film of Nb5Si3(110) [I4/mcm] on NbAu2(10-10) [P6/mmm] by r2SCAN+rVV10 → interface separation energy 4.40 J m-2, minimum interfacial distance 2.45 Å, interfacial contact potential 0.02 eV
I4/mmm In(110) on F-43m ZnS(110), fit 2 by r2SCAN+rVV10 (remark: this method failed a lab check: work of separation) → interface separation energy 0.494 J m-2
film of Zr(0001) [P6_3/mmc] on YPtSb(100) [F-43m] by r2SCAN+rVV10 (remark: this method failed a lab check: work of separation) → interface separation energy 2.51 J m-2
film of InGaAs2(112) [P-4m2] [zincblende (110)] on AlInAs2(112) [P-4m2] [zincblende (110)], lattice match 2 by r2SCAN+rVV10 → interface separation work (W_sep) 1.59 J m-2, minimum distance across the interface 2.47 Å, interfacial dipole shift -0.01 eV
film of ZnSe(110) [F-43m] on PbTiO3(100) [P4mm] by r2SCAN+rVV10 → interface separation energy 0.572 J m-2, minimum interfacial distance 2.01 Å, interface dipole potential step ΔV 0.503 eV
film of ScAl3C3(0001) [P6_3/mmc] on CaZn2P2(0001) [P-3m1] by r2SCAN+rVV10 → interface separation energy 1.75 J m-2, minimum interfacial distance 2.19 Å, interface dipole potential step ΔV -2.24 eV
film of PtGe2(101) [Pnnm] on BN(0001) [P6_3/mmc] by r2SCAN+rVV10 (remark: this method failed a lab check: work of separation) → interface separation energy 0.453 J m-2
film of BaBr2(001) [Pnma] on MoSe2(0001) [P6_3/mmc] by r2SCAN+rVV10 → interface separation energy 0.28 J m-2, minimum interfacial distance 3.44 Å, interface dipole potential step ΔV 0.20 eV
film of TbMg(110) [Pm-3m] on V2O5(001) [P2_1/m] by r2SCAN+rVV10 (remark: this method failed a lab check: work of separation) → interface separation energy 5.12 J m-2
film of Mo(110) [Im-3m] on KMgH3(110) [Pm-3m] by r2SCAN+rVV10 (remark: this method failed a lab check: work of separation) → interface separation energy 1.80 J m-2
film of HfW2(100) [Fd-3m] on ZnAl2Te4(100) [I-4] by r2SCAN+rVV10 (remark: this method failed a lab check: work of separation) → interface separation energy 2.41 J m-2
film of YSb(100) [Fm-3m] on As2Te3(201) [C2/m] by r2SCAN+rVV10 (remark: this method failed a lab check: work of separation) → interface separation energy 0.408 J m-2
P4/mmm CoPt(001) on Fm-3m MnS(100) by r2SCAN+rVV10 (remark: this method failed a lab check: work of separation) → interface separation energy 2.14 J m-2
film of NiS(10-11) [R3m] on Li2Se(111) [Fm-3m] by r2SCAN+rVV10 (remark: this method failed a lab check: work of separation) → interface separation energy 0.339 J m-2
film of Na(110) [Im-3m] on HfB2(10-11) [P6/mmm] by r2SCAN+rVV10 → interface separation energy 1.31 J m-2, minimum interfacial distance 2.66 Å, interfacial contact potential -1.46 eV
film of Ir(110) [Fm-3m] on KrF2(101) [I4/mmm] by r2SCAN+rVV10 (remark: this method failed a lab check: work of separation) → interface separation energy 3.32 J m-2
film of XeIF7(112) [I4/m] on ZrO2(110) [Fm-3m] by r2SCAN+rVV10 → interface separation energy 1.02 J m-2, minimum interfacial distance 1.99 Å, interface dipole potential step ΔV 2.17 eV
Fm-3m Cu(110) on P42/mnm RuO2(100) by r2SCAN+rVV10 → interface separation energy 1.92 J m-2, minimum interfacial distance 1.93 Å, interfacial contact potential -1.30 eV
film of CuInS2(110) [I-42d] on CuGaSe2(110) [I-42d] by r2SCAN+rVV10 → interface separation work (W_sep) 1.24 J m-2, minimum distance across the interface 2.26 Å, interfacial dipole shift -0.03 eV
film of InP(100) [F-43m] on CaH2(001) [Pnma] by r2SCAN+rVV10 → interface separation energy 1.15 J m-2, minimum interfacial distance 1.95 Å, interface dipole potential step ΔV 1.61 eV
Pm-3n V3Sb(100) on P4/mbm KAlF4(001) by r2SCAN+rVV10 (remark: this method failed a lab check: work of separation) → interface separation energy 0.50 J m-2
film of TiB2(10-12) [P6/mmm] on CrN(100) [Fm-3m] by r2SCAN+rVV10 (remark: this method failed a lab check: work of separation) → interface separation energy 3.64 J m-2
film of SrMoO4(001) [I4_1/a] on Cu2ZnGeSe4(001) [I-42m] by r2SCAN+rVV10 → interface separation energy 0.64 J m-2, minimum interfacial distance 2.17 Å, interface dipole potential step ΔV -0.58 eV
film of FeSi2(010) [Cmce] on Y2SiO5(11-1) [C2/c] by r2SCAN+rVV10 → interface separation energy 1.36 J m-2, minimum interfacial distance 1.71 Å, interface dipole potential step ΔV 2.41 eV